Simulation summary

| Formula | Space group | System | Method | Remark | Result |
|---|---|---|---|---|---|
| monoclinic BiO4P | P2_1/m, monoclinic | tin at the bismuth position, under the most favorable growth conditions for the defect | r2SCAN with HSE06 band edges | further charges may be stable | formation energy with Fermi level at valence band top (charge +1) -1.02 eV; formation energy with Fermi level at valence band top (charge 0) 1.38 eV; formation energy with Fermi level at valence band top (charge -1) 3.72 eV |
| tetragonal O5S2Sm2Ti2 | I4/mmm, tetragonal | titanium on the samarium site, under the most favorable growth conditions for the defect | r2SCAN with HSE06 band edges | further charges may be stable | formation energy with Fermi level at valence band top (charge 0) 1.33 eV |
| monoclinic P2S7 | P2_1/c, monoclinic | bromine at the sulfur position, 4e site at (0.45, 0.1, 0.62), most favorable growth conditions for the defect | r2SCAN+rVV10 with HSE06 band edges | - | formation energy with Fermi level at valence band top (charge +1) 0.12 eV; formation energy with Fermi level at valence band top (charge 0) 1.68 eV; formation energy with Fermi level at valence band top (charge -1) 3.48 eV |
| monoclinic ordered CuAlTe1.5Se0.5 | C2, monoclinic | chromium at the copper position, under the most favorable growth conditions for the defect | r2SCAN+rVV10 with HSE06 band edges | - | formation energy with Fermi level at valence band top (charge +1) 0.80 eV; formation energy with Fermi level at valence band top (charge 0) 1.38 eV; formation energy with Fermi level at valence band top (charge -2) 5.92 eV |
| monoclinic As2O8SrZn2 | P2_1/c, monoclinic | vacancy on the oxygen sublattice, 4e site at (0.06, 0.63, 0.62), most favorable growth conditions for the defect | r2SCAN with HSE06 band edges | further charges may be stable | formation energy with Fermi level at valence band top (charge +2) -2.69 eV; formation energy with Fermi level at valence band top (charge +1) -0.50 eV; formation energy with Fermi level at valence band top (charge 0) 0.96 eV |
| CsYCdSe3 | Cmcm | Cs on Cd's site, in the growth that favours it most | r2SCAN+rVV10 with HSE06 band edges | - | formation energy with Fermi level at valence band top (charge +3) 2.29 eV; formation energy with Fermi level at valence band top (charge +1) 2.01 eV; formation energy with Fermi level at valence band top (charge 0) 2.98 eV; formation energy with Fermi level at valence band top (charge -1) 4.01 eV |
| orthorhombic ordered Hg0.5Zn0.5Se | Pna2_1, orthorhombic | lithium at the zinc position, under the most favorable growth conditions for the defect | r2SCAN+rVV10 with HSE06 band edges | - | formation energy with Fermi level at valence band top (charge +1) 1.27 eV; formation energy with Fermi level at valence band top (charge 0) 0.76 eV; formation energy with Fermi level at valence band top (charge -1) 0.81 eV |
| monoclinic InSiTe3 | C2/m, monoclinic | vacancy on the silicon sublattice, under the most favorable growth conditions for the defect | r2SCAN+rVV10 with HSE06 band edges | further charges may be stable | formation energy with Fermi level at valence band top (charge +2) 0.03 eV; formation energy with Fermi level at valence band top (charge 0) 1.31 eV; formation energy with Fermi level at valence band top (charge -1) 2.78 eV; formation energy with Fermi level at valence band top (charge -2) 3.17 eV |
| monoclinic Nb2O6Sr | - | fluorine at the oxygen position, 4e site at (0.25, 0.14, 0.37), most favorable growth conditions for the defect | r2SCAN with HSE06 band edges | further charges may be stable | formation energy with Fermi level at valence band top (charge +1) -3.58 eV |
| monoclinic Bi2O13P4 | C2/c, monoclinic | magnesium at the bismuth position, under the most favorable growth conditions for the defect | r2SCAN with HSE06 band edges | further charges may be stable | formation energy with Fermi level at valence band top (charge 0) 2.56 eV; formation energy with Fermi level at valence band top (charge -1) 3.96 eV |
| monoclinic CaCdSe4Sn2 | P2/m, monoclinic | indium at the tin position, defect at 1f (0, 0.5, 0.5), synthesis conditions under which it forms most readily | r2SCAN+rVV10 with HSE06 band edges | further charges may be stable | formation energy with Fermi level at valence band top (charge +1) -0.10 eV; formation energy with Fermi level at valence band top (charge -1) 0.41 eV |
| cubic Ca2FN | Fd-3m, cubic | oxygen at the nitrogen position, under the most favorable growth conditions for the defect | r2SCAN with HSE06 band edges | further charges may be stable | formation energy with Fermi level at valence band top (charge +1) -1.89 eV; formation energy with Fermi level at valence band top (charge 0) 0.37 eV; formation energy with Fermi level at valence band top (charge -1) 2.61 eV |
| CsSbF6 | R-3 | Mo on Sb's site, in the growth that favours it most | r2SCAN with HSE06 band edges | - | formation energy with Fermi level at valence band top (charge +1) -3.95 eV; formation energy with Fermi level at valence band top (charge 0) 0.23 eV; formation energy with Fermi level at valence band top (charge -1) 6.94 eV |
| cubic ordered In0.25Al0.75As | P-43m, cubic | hydrogen in an interstitial position, under the most favorable growth conditions for the defect | r2SCAN with HSE06 band edges | - | formation energy with Fermi level at valence band top (charge +1) 1.12 eV; formation energy with Fermi level at valence band top (charge -1) 3.06 eV |
| rhombohedral PtS2 | R-3m, rhombohedral | selenium at the sulfur position, under the most favorable growth conditions for the defect | r2SCAN+rVV10 with HSE06 band edges | - | formation energy with Fermi level at valence band top (charge +1) 0.19 eV; formation energy with Fermi level at valence band top (charge 0) 0.07 eV |
| cubic ordered In0.125Ga0.875As | F-43m, cubic | arsenic on the gallium site, 24g position, fractional coordinates 0.0, 0.25, 0.25, growth environment where the defect forms most readily | r2SCAN with HSE06 band edges | further charges may be stable | formation energy with Fermi level at valence band top (charge +1) 0.78 eV; formation energy with Fermi level at valence band top (charge 0) 1.39 eV |